Calculated properties

C6H18AsCl2NSi2 (P-1)
functional: HSE06
computed VBM–CBM gap: 4.8 eV

ordered In₁.₇₅Ga₀.₂₅O₃ (C2/c), electron carriers
functional: r2SCAN + spin-orbit coupling
Seebeck coefficient (1e+18 cm⁻³ doping, 600 K): -383 uV/K
Seebeck coefficient (1e+19 cm⁻³ doping, 600 K): -195 uV/K
Seebeck coefficient (1e+20 cm⁻³ doping, 600 K): -62 uV/K

HfFeIrGa (F4̄3m), absolute temperature 600 K
functional: r2SCAN
phonon frequency below which 50% of the heat is carried: 78 1/cm
phonon frequency below which 90% of the heat is carried: 167 1/cm

Hf₄GaC₂As (P6̄m2)
functional: r2SCAN
second-order elastic constant C11: 293 GPa
second-order elastic constant C12: 82.3 GPa
second-order elastic constant C13: 105 GPa
second-order elastic constant C33: 278 GPa
second-order elastic constant C44: 121 GPa

La2PtCu2 (C2/m)
functional: r2SCAN
ρλ product along the least favorable axis: 27.3 ×10⁻¹⁶ Ω m²

TlCoHfS₃ (P2₁/m)
functional: r2SCAN
volume per atom: 22 Å³/atom

BaSbTe₃ (P2₁/c)
functional: r2SCAN
volumetric mass density: 5.74 g/cm^3
energy above the convex hull of competing phases: 27 meV atom⁻¹
cohesive energy: 3.18 eV atom⁻¹

KNiGaF6 (P312)
functional: r2SCAN+U
volume per atom: 15 Å³/atom